First-principles data

monoclinic YAgGa (space group C2/m)
functional: r²SCAN, harmonic
upper bound over lower bound of the lowest forbidden phonon frequency range (DFT-r2SCAN, 1 if there is none): 1.08
phonon zero-point energy computed with the r2SCAN functional: 22.8 meV per atom
entropy of lattice vibrations at 298 K at the r2SCAN level: 120.9 J/(mol K)

PtGe2 (space group Pnnm)
functional: r²SCAN, harmonic
upper bound over lower bound of the lowest forbidden phonon frequency range (DFT-r2SCAN, 1 if there is none): 1
phonon zero-point energy computed with the r2SCAN functional: 28.1 meV per atom
entropy of lattice vibrations at 298 K at the r2SCAN level: 107.7 J/(mol K)

rhombohedral Ti₂Al₄C₅ (space group R3̄m)
functional: r²SCAN, harmonic
upper bound over lower bound of the lowest forbidden phonon frequency range (DFT-r2SCAN, 1 if there is none): 1
phonon zero-point energy computed with the r2SCAN functional: 84.6 meV per atom
entropy of lattice vibrations at 298 K at the r2SCAN level: 148 J/(mol K)

monoclinic La₄CS₃ (space group P2/c)
functional: r²SCAN+rVV10, harmonic
upper bound over lower bound of the lowest forbidden phonon frequency range (DFT-r2SCAN, 1 if there is none): 1.19
phonon zero-point energy computed with the r2SCAN functional: 33.1 meV per atom
entropy of lattice vibrations at 298 K at the r2SCAN level: 261.6 J/(mol K)

orthorhombic FeCo₂Pd₂Pt (space group Amm2)
functional: r²SCAN, harmonic
upper bound over lower bound of the lowest forbidden phonon frequency range (DFT-r2SCAN, 1 if there is none): 1
phonon zero-point energy computed with the r2SCAN functional: 29.8 meV per atom
entropy of lattice vibrations at 298 K at the r2SCAN level: 202.8 J/(mol K)

MgCN2 (space group R-3m)
functional: r²SCAN+rVV10, harmonic
upper bound over lower bound of the lowest forbidden phonon frequency range (DFT-r2SCAN, 1 if there is none): 1.24
phonon zero-point energy computed with the r2SCAN functional: 111.7 meV per atom
entropy of lattice vibrations at 298 K at the r2SCAN level: 55.6 J/(mol K)

hexagonal cesium magnesium triiodide (CsMgI₃) (space group P6₃/mmc)
functional: r²SCAN+rVV10, harmonic
upper bound over lower bound of the lowest forbidden phonon frequency range (DFT-r2SCAN, 1 if there is none): 1.35
phonon zero-point energy computed with the r2SCAN functional: 16.5 meV per atom
entropy of lattice vibrations at 298 K at the r2SCAN level: 262.0 J/(mol K)

Fe4Ni5Al10 (space group I4/m)
functional: r²SCAN, harmonic
upper bound over lower bound of the lowest forbidden phonon frequency range (DFT-r2SCAN, 1 if there is none): 1
phonon zero-point energy computed with the r2SCAN functional: 48.1 meV per atom
entropy of lattice vibrations at 298 K at the r2SCAN level: 429 J/(mol K)

orthorhombic ThOs₂P₂ (space group Pnma)
functional: r²SCAN+rVV10, harmonic
upper bound over lower bound of the lowest forbidden phonon frequency range (DFT-r2SCAN, 1 if there is none): 1.48
phonon zero-point energy computed with the r2SCAN functional: 41.1 meV per atom
entropy of lattice vibrations at 298 K at the r2SCAN level: 144.0 J/(mol K)

tetragonal Ho₂Cu₄As₅ (space group I4/mmm)
functional: r²SCAN+rVV10, harmonic
upper bound over lower bound of the lowest forbidden phonon frequency range (DFT-r2SCAN, 1 if there is none): 1
phonon zero-point energy computed with the r2SCAN functional: 26.0 meV per atom
entropy of lattice vibrations at 298 K at the r2SCAN level: 410 J/(mol K)

monoclinic NbPdTe₂ (space group P2₁/c)
functional: r²SCAN+rVV10, harmonic
upper bound over lower bound of the lowest forbidden phonon frequency range (DFT-r2SCAN, 1 if there is none): 1.05
phonon zero-point energy computed with the r2SCAN functional: 24.5 meV per atom
entropy of lattice vibrations at 298 K at the r2SCAN level: 159.6 J/(mol K)

rhombohedral AgScSeS (space group R3m)
functional: r²SCAN+rVV10, harmonic
upper bound over lower bound of the lowest forbidden phonon frequency range (DFT-r2SCAN, 1 if there is none): 1.08
phonon zero-point energy computed with the r2SCAN functional: 30.7 meV per atom
entropy of lattice vibrations at 298 K at the r2SCAN level: 149.2 J/(mol K)